crystal & space group & functional & result \\
\hline
triclinic C16H15BrCl3NO2 & P-1 & r2SCAN+rVV10 shifted to the HSE06 gap & index of refraction at 589 nm along a principal axis tilted 21° from a 1.68; n(589 nm) at 40° from the b axis 1.84; principal refractive index at 589 nm (axis inclined 33° to c) 1.94 \\
C14H11N2O11Tb & P-1 & r2SCAN+rVV10 & single-crystal elastic constant C11 117 GPa; single-crystal elastic constant C12 17.1 GPa; single-crystal elastic constant C13 24.7 GPa; single-crystal elastic constant C22 46.7 GPa; single-crystal elastic constant C23 16.0 GPa; single-crystal elastic constant C33 36.0 GPa \\